First-principles data

According to r2SCAN, Al2AuTi3 in P4/mmm has a ratio of absorption cross-section to particle volume for a small sphere suspended in water at wavelengths of 400 to 700 nm of 16 μm²/μm³ and a ratio of absorption cross-section to particle volume for a small sphere suspended in water at wavelengths of 700 to 1350 nm of 5.7 μm²/μm³. At the r2SCAN+rVV10 level, SnSbAs in Imm2 shows a ratio of absorption cross-section to particle volume for a small sphere suspended in water at wavelengths of 400 to 700 nm of 7.6 μm²/μm³ and a ratio of absorption cross-section to particle volume for a small sphere suspended in water at wavelengths of 700 to 1350 nm of 2.3 μm²/μm³. According to r2SCAN, CeIrO6Ra2 in Fm-3m has a ratio of absorption cross-section to particle volume for a small sphere suspended in water at wavelengths of 400 to 700 nm of 8.1 μm²/μm³ and a ratio of absorption cross-section to particle volume for a small sphere suspended in water at wavelengths of 700 to 1350 nm of 4.6 μm²/μm³. According to r2SCAN, Mg2Ni2Zn in Immm has a ratio of absorption cross-section to particle volume for a small sphere suspended in water at wavelengths of 400 to 700 nm of 18 μm²/μm³ and a ratio of absorption cross-section to particle volume for a small sphere suspended in water at wavelengths of 700 to 1350 nm of 5.5 μm²/μm³. According to r2SCAN, In2Mg5Zn in I4/mmm has a ratio of absorption cross-section to particle volume for a small sphere suspended in water at wavelengths of 400 to 700 nm of 5.4 μm²/μm³ and a ratio of absorption cross-section to particle volume for a small sphere suspended in water at wavelengths of 700 to 1350 nm of 1.6 μm²/μm³. According to r2SCAN, Ge5Yb3 in P-62m has a ratio of absorption cross-section to particle volume for a small sphere suspended in water at wavelengths of 400 to 700 nm of 15 μm²/μm³ and a ratio of absorption cross-section to particle volume for a small sphere suspended in water at wavelengths of 700 to 1350 nm of 5.3 μm²/μm³. At the r2SCAN+rVV10 level, Cu2TeBr in P4mm shows a ratio of absorption cross-section to particle volume for a small sphere suspended in water at wavelengths of 400 to 700 nm of 16 μm²/μm³ and a ratio of absorption cross-section to particle volume for a small sphere suspended in water at wavelengths of 700 to 1350 nm of 17 μm²/μm³. According to r2SCAN, LiAg2Al in Fm-3m has a ratio of absorption cross-section to particle volume for a small sphere suspended in water at wavelengths of 400 to 700 nm of 32 μm²/μm³ and a ratio of absorption cross-section to particle volume for a small sphere suspended in water at wavelengths of 700 to 1350 nm of 0.71 μm²/μm³. According to r2SCAN, Ca3Ga3PtSi2 in P-62m has a ratio of absorption cross-section to particle volume for a small sphere suspended in water at wavelengths of 400 to 700 nm of 14 μm²/μm³ and a ratio of absorption cross-section to particle volume for a small sphere suspended in water at wavelengths of 700 to 1350 nm of 3.4 μm²/μm³. According to r2SCAN, LaMgNi2 in Pnma has a ratio of absorption cross-section to particle volume for a small sphere suspended in water at wavelengths of 400 to 700 nm of 16 μm²/μm³ and a ratio of absorption cross-section to particle volume for a small sphere suspended in water at wavelengths of 700 to 1350 nm of 4.5 μm²/μm³. At the r2SCAN level, IrPdSi2Sr in I-4m2 shows a ratio of absorption cross-section to particle volume for a small sphere suspended in water at wavelengths of 400 to 700 nm of 24 μm²/μm³ and a ratio of absorption cross-section to particle volume for a small sphere suspended in water at wavelengths of 700 to 1350 nm of 6.9 μm²/μm³. According to r2SCAN, Ca2In8Ni in P4/mmm has a ratio of absorption cross-section to particle volume for a small sphere suspended in water at wavelengths of 400 to 700 nm of 12 μm²/μm³ and a ratio of absorption cross-section to particle volume for a small sphere suspended in water at wavelengths of 700 to 1350 nm of 2.7 μm²/μm³. According to r2SCAN, AuO2Pd in C2/m has a ratio of absorption cross-section to particle volume for a small sphere suspended in water at wavelengths of 400 to 700 nm of 15 μm²/μm³ and a ratio of absorption cross-section to particle volume for a small sphere suspended in water at wavelengths of 700 to 1350 nm of 5.6 μm²/μm³. According to r2SCAN, La2Mg6Zn3 in P-62m has a ratio of absorption cross-section to particle volume for a small sphere suspended in water at wavelengths of 400 to 700 nm of 23 μm²/μm³ and a ratio of absorption cross-section to particle volume for a small sphere suspended in water at wavelengths of 700 to 1350 nm of 4.4 μm²/μm³. According to r2SCAN, La2AgAu3In4 in P-4m2 has a ratio of absorption cross-section to particle volume for a small sphere suspended in water at wavelengths of 400 to 700 nm of 21 μm²/μm³ and a ratio of absorption cross-section to particle volume for a small sphere suspended in water at wavelengths of 700 to 1350 nm of 6.6 μm²/μm³. At the r2SCAN level, AlGa3Mn3Ni9 in Pm-3m shows a ratio of absorption cross-section to particle volume for a small sphere suspended in water at wavelengths of 400 to 700 nm of 19 μm²/μm³ and a ratio of absorption cross-section to particle volume for a small sphere suspended in water at wavelengths of 700 to 1350 nm of 8.2 μm²/μm³. According to r2SCAN, Mo6V5Zr in Immm has a ratio of absorption cross-section to particle volume for a small sphere suspended in water at wavelengths of 400 to 700 nm of 10 μm²/μm³ and a ratio of absorption cross-section to particle volume for a small sphere suspended in water at wavelengths of 700 to 1350 nm of 3.9 μm²/μm³. At the r2SCAN level, Ga5Rh6Sn in Cmmm shows a ratio of absorption cross-section to particle volume for a small sphere suspended in water at wavelengths of 400 to 700 nm of 17 μm²/μm³ and a ratio of absorption cross-section to particle volume for a small sphere suspended in water at wavelengths of 700 to 1350 nm of 6.7 μm²/μm³. At the r2SCAN level, Ge2PtRh3 in Pmc21 shows a ratio of absorption cross-section to particle volume for a small sphere suspended in water at wavelengths of 400 to 700 nm of 15 μm²/μm³ and a ratio of absorption cross-section to particle volume for a small sphere suspended in water at wavelengths of 700 to 1350 nm of 4.1 μm²/μm³. At the r2SCAN level, NiSiTa in Pnma shows a ratio of absorption cross-section to particle volume for a small sphere suspended in water at wavelengths of 400 to 700 nm of 12 μm²/μm³ and a ratio of absorption cross-section to particle volume for a small sphere suspended in water at wavelengths of 700 to 1350 nm of 5.0 μm²/μm³. According to r2SCAN, Hg4Pt in Im-3m has a ratio of absorption cross-section to particle volume for a small sphere suspended in water at wavelengths of 400 to 700 nm of 21 μm²/μm³ and a ratio of absorption cross-section to particle volume for a small sphere suspended in water at wavelengths of 700 to 1350 nm of 3.3 μm²/μm³. At the r2SCAN level, AuSc2Zn3 in Fmmm shows a ratio of absorption cross-section to particle volume for a small sphere suspended in water at wavelengths of 400 to 700 nm of 23 μm²/μm³ and a ratio of absorption cross-section to particle volume for a small sphere suspended in water at wavelengths of 700 to 1350 nm of 6.2 μm²/μm³. At the r2SCAN level, NaCaNi in P-3m1 shows a ratio of absorption cross-section to particle volume for a small sphere suspended in water at wavelengths of 400 to 700 nm of 43 μm²/μm³ and a ratio of absorption cross-section to particle volume for a small sphere suspended in water at wavelengths of 700 to 1350 nm of 9.6 μm²/μm³. According to r2SCAN+rVV10, Y2PdTe in R-3m has a ratio of absorption cross-section to particle volume for a small sphere suspended in water at wavelengths of 400 to 700 nm of 15 μm²/μm³ and a ratio of absorption cross-section to particle volume for a small sphere suspended in water at wavelengths of 700 to 1350 nm of 12 μm²/μm³. At the r2SCAN level, AgInPdTi in F-43m shows a ratio of absorption cross-section to particle volume for a small sphere suspended in water at wavelengths of 400 to 700 nm of 12 μm²/μm³ and a ratio of absorption cross-section to particle volume for a small sphere suspended in water at wavelengths of 700 to 1350 nm of 6.7 μm²/μm³. At the r2SCAN level, Y2AgGe in Amm2 shows a ratio of absorption cross-section to particle volume for a small sphere suspended in water at wavelengths of 400 to 700 nm of 21 μm²/μm³ and a ratio of absorption cross-section to particle volume for a small sphere suspended in water at wavelengths of 700 to 1350 nm of 6.7 μm²/μm³. At the r2SCAN level, Rh3Zn2Sn in P-3m1 shows a ratio of absorption cross-section to particle volume for a small sphere suspended in water at wavelengths of 400 to 700 nm of 17 μm²/μm³ and a ratio of absorption cross-section to particle volume for a small sphere suspended in water at wavelengths of 700 to 1350 nm of 6.2 μm²/μm³. According to r2SCAN, Ni2Zn3Zr2 in C2/m has a ratio of absorption cross-section to particle volume for a small sphere suspended in water at wavelengths of 400 to 700 nm of 15 μm²/μm³ and a ratio of absorption cross-section to particle volume for a small sphere suspended in water at wavelengths of 700 to 1350 nm of 5.2 μm²/μm³. According to r2SCAN, CaLaNi in Cmcm has a ratio of absorption cross-section to particle volume for a small sphere suspended in water at wavelengths of 400 to 700 nm of 25 μm²/μm³ and a ratio of absorption cross-section to particle volume for a small sphere suspended in water at wavelengths of 700 to 1350 nm of 6.8 μm²/μm³. At the r2SCAN level, CaMnP2V in I-4m2 shows a ratio of absorption cross-section to particle volume for a small sphere suspended in water at wavelengths of 400 to 700 nm of 15 μm²/μm³ and a ratio of absorption cross-section to particle volume for a small sphere suspended in water at wavelengths of 700 to 1350 nm of 6.0 μm²/μm³. According to r2SCAN, Ca3Ga4Zn7 in C2/m has a ratio of absorption cross-section to particle volume for a small sphere suspended in water at wavelengths of 400 to 700 nm of 14 μm²/μm³ and a ratio of absorption cross-section to particle volume for a small sphere suspended in water at wavelengths of 700 to 1350 nm of 3.7 μm²/μm³. At the r2SCAN level, Bi2Ga2Zn in P4/mbm shows a ratio of absorption cross-section to particle volume for a small sphere suspended in water at wavelengths of 400 to 700 nm of 7.9 μm²/μm³ and a ratio of absorption cross-section to particle volume for a small sphere suspended in water at wavelengths of 700 to 1350 nm of 1.5 μm²/μm³.